## trigonal K2Pt(SH)6 in P-3, #147
hybrid DFT (HSE06) results
calculated min. direct gap: 3.14 eV
calculated fundamental gap including spin–orbit effects: 3.08 eV
calculated smallest direct gap including spin–orbit coupling (SOC): 3.15 eV

## tetragonal Li4SrN2 in I41/amd, #141, at 600 K
DFT (r2SCAN) results
frequency ω at which the normalized cumulative κ_L of 100 nm grains reaches 50%: 159 cm-1
frequency ω at which the normalized cumulative κ_L of 100 nm grains reaches 90%: 438 cm-1

## monoclinic Cu2SbBr6 in C2/m, #12
r2SCAN+U+rVV10 results
total magnetic moment per atom: 0.11 μB/atom

## triclinic Y3GaSe4S2 in P1, #1, +2.4% biaxial strain in the (001) plane
DFT (r2SCAN) results
lattice constant a: 6.814 Å
cell length b: 8.954 Å
lattice parameter c: 8.653 Å
mass per unit volume: 4.622 g/cm3
mean nearest-neighbor separation: 2.566 Å
shortest center-to-vertex distance in the Ga coordination polyhedron: 2.298 Å

## monoclinic SnSb3As in Cc, #9
r2SCAN+rVV10 results
energy above the ground-state hull: 86 meV per atom
atomisation energy per atom: 2.93 eV per atom
mass per unit volume: 5.99 g/cm3
SOC-corrected formation energy: 0.050 eV per atom

## Nb6NiCu in I4/mmm
DFT (r2SCAN) results
number of 4d electrons per niobium atom in filled states: 4.3
occupied Nb 4d band center relative to the Fermi level: -2.00 eV
number of 3d electrons per nickel atom in filled states: 8.7
occupied Ni 3d band center relative to the Fermi level: -2.09 eV
number of 3d electrons per copper atom in filled states: 9.6
occupied Cu 3d band center relative to the Fermi level: -3.46 eV

## Nb19Ge5 in Pmmm, (012) surface
DFT (r2SCAN) results
surface energy: 2.26 J/m^2

## trigonal BaEuIrZn6 in P3m1, #156, on the lattice of BaCaIrZn6
BEEF-vdW results
mean density of states in a window of roughly ±0.2 eV centred on E_F: 0.578 states/eV per atom
spin polarisation of the electronic states near the Fermi level: 18.09 %
max. atomic spin moment m_s: 6.578 μB

## Na2CrTi2Se6 in P-1
DFT (r2SCAN) results
zz component of the Na electric-field-gradient tensor in its principal axis system: -0.39 ×10²¹ V/m²
η_Q(Na): 0.44
absolute value of the nuclear quadrupole coupling constant of sodium: 0.979 MHz
highest nuclear quadrupole resonance frequency of sodium: 0.505 MHz
zz component of the Cr electric-field-gradient tensor in its principal axis system: 1.81 ×10²¹ V/m²
η_Q(Cr): 0.65

## D019 Fe3Ge in P63/mmc
DFT (r2SCAN) results
modulus of rigidity: 55.7 GPa
elastic modulus: 148 GPa
Poisson ratio: 0.33
mass per unit volume: 8.13 g/cm3
bulk modulus of elasticity: 140 GPa
universal anisotropy index (5G_V/G_R + K_V/K_R − 6): 0.91

## monoclinic Mg8IrCu2 in C2/m, #12
DFT (r2SCAN) results
modulus of rigidity: 28.6 GPa
elastic modulus: 73.5 GPa
Poisson ratio: 0.28
mass per unit volume: 4.28 g/cm3
bulk modulus of elasticity: 55.3 GPa
universal anisotropy index (5G_V/G_R + K_V/K_R − 6): 1.1

## orthorhombic Mg2(BO3)F in Pnma, #62, sulfur dopant on a fluorine site
r2SCAN with HSE06 band edges results
remark: further charges may be stable
zero-phonon transition energy for electron capture by the q = 0 defect: 4.07 eV
reorganisation energy λ for electron capture by a centre of charge 0: 1.45 eV
mean energy of the phonons coupled to electron capture by a center of charge 0: 69 meV
S (Huang–Rhys, lower bound) for e⁻ capture at q = 0: 20.9
peak photon energy emitted if electron capture by the 0 charge state is radiative: 2.62 eV

## cubic Sc4ON3 in Pm-3m, #221
DFT (r2SCAN) results
Fermi-level DOS projected onto Sc 3d orbitals (per eV per Sc atom): 0.28
Fermi-level DOS projected onto O 2p orbitals (per eV per O atom): 0.029
Fermi-level DOS projected onto N 2p orbitals (per eV per N atom): 0.044

## WOF3 in C2/m
r2SCAN+U+rVV10 results
zz component of the W electric-field-gradient tensor in its principal axis system: 23.8 ×10²¹ V/m²
η_Q(W): 0.08

## AgGeTeSe in P4mm
r2SCAN+rVV10 results
density of electronic states at ε_F: 0.35 per eV per atom

## monoclinic ordered GeSe0.5S0.5 in P21/m, #11, holes
r2SCAN + spin-orbit coupling results
remark: The undoped crystal's own electrons and holes change the coefficient by 10 μV/K or more up to 10¹⁸ per cm³ at 900 K, and the second set's often at heavier doping and lower temperature too. Those values hang on the gap, and on giving electrons and holes the same relaxation time. r2SCAN usually makes a gap too narrow. HSE06 gives these bands a gap of 1.52 eV
largest ratio of power factor to scattering time at 300 K with a thermopower of at least 100 μV/K in magnitude: 12 ×10¹⁰ W/(m K² s)

## orthorhombic La2Ta3O8S2 in Pnnm, #58, at 300 K
DFT (r2SCAN) results
100 × F_cubic/F_harmonic at classical thermal displacements: 15
4ph percentage of the scattering rate of heat-carrying modes: 4
coherences' conductivity κ_C as a percentage of total lattice thermal conductivity: 13

## monoclinic PbH4 in C2/c, #15
DFT (LDA) results
calculated bandgap: 3.49 eV

## rhombohedral La4MgZn2Ga in R-3m, #166
DFT (r2SCAN) results
11 component of the elastic stiffness tensor in Voigt notation: 80.5 GPa
12 component of the elastic stiffness tensor in Voigt notation: 32.8 GPa
13 component of the elastic stiffness tensor in Voigt notation: 23.5 GPa
33 component of the elastic stiffness tensor in Voigt notation: 83.3 GPa
44 component of the elastic stiffness tensor in Voigt notation: 17.9 GPa
14 component of the elastic stiffness tensor in Voigt notation: -6.5 GPa

## monoclinic PdGeSeS2 in C2/m, #12, germanium vacancy
r2SCAN+rVV10 with HSE06 band edges results
trap level E_t − E_v (+2/+1): 0.67 eV
trap depth E_c − E_t (+2/+1): 1.37 eV
trap level E_t − E_v (+1/0): 0.70 eV
trap depth E_c − E_t (+1/0): 1.34 eV

## monoclinic Sc2VC2 in C2/c, #15
MACE-MPA-0 (machine-learned potential) results
lowest zone-center optical phonon frequency (negative if imaginary): 125.6 cm-1

## monoclinic yttrium dititanate (Y2Ti2O7) in C2/m, #12
DFT (r2SCAN) results
c_V(298 K): 0.540 J/g·K

## orthorhombic Ce2Zn5Pb in Cmcm, #63
DFT (r2SCAN) results
zz component of the Pb electric-field-gradient tensor in its principal axis system: -20.8 ×10²¹ V/m²
η_Q(Pb): 0.26

## tetragonal K4FeSe4 in P42/nmc, #137
r2SCAN+rVV10 results
zz component of the K electric-field-gradient tensor in its principal axis system: 1.11 ×10²¹ V/m²
η_Q(K): 0.38
absolute value of the nuclear quadrupole coupling constant of potassium: 1.61 MHz
highest nuclear quadrupole resonance frequency of potassium: 0.825 MHz
zz component of the Fe electric-field-gradient tensor in its principal axis system: 1.41 ×10²¹ V/m²
η_Q(Fe): 0.00